{"formula": "Ta3NbN2", "sg": "P3m1", "xc": "DFT-PBEsol", "lowest zone-centre optic mode frequency (negative when imaginary) [1/cm]": 65.56, "phonon contribution to the basal-plane electrical resistivity at 300 K [μΩ cm]": 16.66, "c-axis electron-phonon resistivity at 300 K [μΩ cm]": 12.43, "dimensionless electron–phonon coupling λel-ph": 0.527, "electron mean free path (EMFP) at 300 K [nm]": 7.055}
{"formula": "Rb3KSe2", "sg": "P-4m2, no. 115", "xc": "PET-OMat-S (machine-learned potential)", "lowest zone-centre optic mode frequency (negative when imaginary) [1/cm]": 46.24, "mean phonon thermal conductivity κph at a temperature of 300 K [W/mK]": 1.057, "κL (⊥ c, 300 K) [W/mK]": 1.092, "lattice thermal conductivity in the c direction at 300 K [W/mK]": 0.986, "mean phonon thermal conductivity κph at 300 K, excluding phonon-isotope scattering [W/mK]": 1.059}
{"formula": "Hf2VC", "sg": "P6_3/mmc, no. 194", "xc": "DFT-PBEsol", "lowest zone-centre optic mode frequency (negative when imaginary) [1/cm]": 32.93}
{"formula": "BaSrBi2O2Te3", "sg": "Cm, no. 8", "case": "keeping the BaSrBi2O2Se3 lattice", "xc": "DFT-r2SCAN", "lowest zone-centre optic mode frequency (negative when imaginary) [1/cm]": 53.17}
{"formula": "BaSiF6", "sg": "R-3, no. 148", "xc": "DFT-PBEsol", "lowest zone-centre optic mode frequency (negative when imaginary) [1/cm]": 84.37, "mean electronic dielectric constant ε∞": 2.153, "static refractive index n(0) averaged over directions": 1.467, "ne − no": -0.003}
{"formula": "TiSi3C4", "sg": "Amm2, no. 38", "xc": "PET-OMat-S (machine-learned potential)", "lowest zone-centre optic mode frequency (negative when imaginary) [1/cm]": 184.6, "mean phonon thermal conductivity κph at a temperature of 300 K [W/mK]": 105.2, "mean phonon thermal conductivity κph at 300 K, excluding phonon-isotope scattering [W/mK]": 115.4}
{"formula": "Pb3SiGe4", "sg": "Amm2, no. 38", "xc": "DFT-r2SCAN", "lowest zone-centre optic mode frequency (negative when imaginary) [1/cm]": 23.39}
{"formula": "TaTe4", "sg": "P4/mcc", "case": "+2.25% shear strain between [110] and [001]", "xc": "PET-OMat-S (machine-learned potential)", "lowest zone-centre optic mode frequency (negative when imaginary) [1/cm]": 64.14}
{"formula": "Ba2HgO2Cl2", "sg": "C2/m, no. 12", "xc": "DFT-r2SCAN", "lowest zone-centre optic mode frequency (negative when imaginary) [1/cm]": 71.45, "mean electronic dielectric constant ε∞": 3.373, "static refractive index n(0) averaged over directions": 1.837}
{"formula": "Sc4Au6CuAg", "sg": "I4mm", "xc": "SevenNet-0 (machine-learned potential)", "lowest zone-centre optic mode frequency (negative when imaginary) [1/cm]": 24.95}
{"formula": "As2SSe2", "sg": "R-3m, no. 166", "case": "(0001) in-plane biaxial strain of +1.5%", "xc": "CHGNet 0.3.0+D3(BJ) (machine-learned potential)", "lowest zone-centre optic mode frequency (negative when imaginary) [1/cm]": -152.3}
{"formula": "In3Ga4P7", "sg": "R3m", "xc": "DFT-PBEsol", "lowest zone-centre optic mode frequency (negative when imaginary) [1/cm]": 35.71}
{"formula": "LaYCN2O2", "sg": "P3m1", "case": "at 15 GPa", "xc": "DFT-PBEsol", "lowest zone-centre optic mode frequency (negative when imaginary) [1/cm]": 98.70}
{"formula": "Rb4KNaLi2Te4", "sg": "I-42m, no. 121", "xc": "DFT-PBEsol", "lowest zone-centre optic mode frequency (negative when imaginary) [1/cm]": 30.65}
{"formula": "SnGeSi", "sg": "P-3m1, no. 164", "case": "shear strain of +1.8% between the [11-20] and [1-100] directions", "xc": "DFT-PBEsol", "lowest zone-centre optic mode frequency (negative when imaginary) [1/cm]": 39.12}
{"formula": "Y2Rh2Cu", "sg": "Immm, no. 71", "xc": "DFT-HSE06", "lowest zone-centre optic mode frequency (negative when imaginary) [1/cm]": 102.8}